| crystal | symmetry | case | method | wave-like tunneling fraction of the lattice thermal conductivity at 300 K from the Boltzmann transport equation in r2SCAN with the mass of one element altered [%] | Γ_4ph/Γ_total of heat-carrying phonons at 300 K (r2SCAN, BTE, mass of one element changed) [%] | mean free path above which phonons carry half of the heat at 300 K (Boltzmann transport equation, r²SCAN, altered mass for one element) [nm] | BTE-calculated LTC along the a axis at 300 K using r2SCAN with one element assigned a different mass [W/mK] | b-axis lattice thermal conductivity at 300 K (BTE, r2SCAN) with the atomic mass of one element changed [W/mK] | lattice thermal conductivity along the c axis at 300 K (BTE, r2SCAN, one element's mass modified) [W/mK] |
|---|---|---|---|---|---|---|---|---|---|
| monoclinic ordered RbGa0.5Al0.5Sn2 | Cc | temperature: 300, mass of: Rb, mass: 39.1 | Boltzmann equation in r²SCAN, with Rb's mass set to 39.1 | 25.28 | 20.5 | 24.7 | 0.72 | 0.67 | 0.56 |